CsH2As (Amm2) was studied in DFT (r2SCAN), where its average high-frequency dielectric constant equals 3.717 and its directionally averaged long-wavelength refractive index equals 1.928.
Within DFT-PBEsol, Cs2GeCl5I (I4mm) (remark: doubtful) is found to have an average high-frequency dielectric constant of 3.440 and a directionally averaged long-wavelength refractive index of 1.855.
BaSr3SbBr5 (Imm2) (-0.8% biaxial strain in the (010) plane) was studied in r2SCAN+D4, where its average high-frequency dielectric constant equals 3.886 and its directionally averaged long-wavelength refractive index equals 1.971.
Within r2SCAN+D3(BJ), Cl2 F4 Rb2 Zr1 (No. 12) (same cell size and shape as Rb2TiF4Cl2) is found to have an average high-frequency dielectric constant of 2.417 and a directionally averaged long-wavelength refractive index of 1.555.
barium yttrium oxide (No. 227) was studied in EV93, where its average high-frequency dielectric constant equals 3.748, its directionally averaged long-wavelength refractive index equals 1.936 and its birefringence Δn (ne − no) equals 0.000.
Within DFT (r2SCAN), BaSrAl2Ga2O8 (P-3) is found to have an average high-frequency dielectric constant of 3.069, a directionally averaged long-wavelength refractive index of 1.752 and a birefringence Δn (ne − no) of -0.044.
Within EV93, Ag1 S2 Y1 (No. 5) is found to have an average high-frequency dielectric constant of 6.743 and a directionally averaged long-wavelength refractive index of 2.597.
Measurements on ZnSe (F-43m) find an electronic permittivity of 6. Measurements on ZnSe (zincblende, F-43m) find a refractive index of 2.43 (at 1400 nm, 300 K). Within DFT-PBEsol, ZnSe (Cm) (remark: doubtful) is found to have an average high-frequency dielectric constant of 7.310 and a directionally averaged long-wavelength refractive index of 2.704.